Compound	Space group	Case	Method	Remark	Result
BiAs3S6	P21/m	two-dimensional structure, 1 layer	r2SCAN+rVV10+SOC	doubtful: it includes the strain energy of another functional's geometry	formation enthalpy -0.2 eV atom⁻¹
CsGeTaS5	P-1	at 3 GPa	PBEsol	-	average volume per atom 23 A^3/atom